DFT results

r2SCAN+U run on A-site ordered spinel LiInCr4O8 finished: volume of the unit cell = 599.2 Å³, number of formula units Z = 4, volume per atom = 10.70 Å³
r2SCAN+D3(BJ)+SOC run on orthorhombic NbMoN2 [Pmc2_1, no. 26] finished: cell volume = 82.78 Å³, number of formula units Z = 2, volume per atom = 10.35 Å³
GGA-PBEsol run on YAu4Ag2 [I4/mmm] finished: cell volume = 262.1 Å³, number of formula units Z = 2, volume per atom = 18.72 Å³
r2SCAN+rVV10 run on Pd5Te4 [C2/m] finished: cell volume V = 393.1 Å³, number of atoms in the cell = 18, volume per atom = 21.84 Å³
HSE run on orthorhombic Hf2NiAl [Pmm2, no. 25] finished: cell volume V (Z = 1) = 70.42 Å³
GGA-PBEsol run on orthorhombic TaMoB2 [Amm2, no. 38] finished: conventional cell volume = 84.96 Å³, number of formula units Z = 2
GGA-PBE run on trigonal CaZn2P2 [P-3m1, no. 164] finished: unit cell volume (Z = 1) = 96.75 Å³
DFT-LDA run on monoclinic Mg3GeO4 [Cm, no. 8] finished: unit cell volume = 168.0 Å³, number of atoms in the cell = 16
PET-OMAD-S (machine-learned potential) run on rock salt scandium antimonide finished: unit cell volume = 195.4 Å³, number of atoms in the cell = 8
r²SCAN run on tetragonal Co11Ga24P [I4/mmm, no. 139] finished: unit cell volume (72 atoms) = 1068 Å³, volume per atom = 14.84 Å³
HSE run on rhombohedral MgSc2N [R-3m, no. 166] finished: unit cell volume (hexagonal axes) = 210.9 Å³, number of atoms in the cell = 12
GGA-PBEsol run on rhombohedral Ba2SrWO6 [R-3, no. 148] finished: unit-cell volume (hexagonal axes, Z = 3) = 468.1 Å³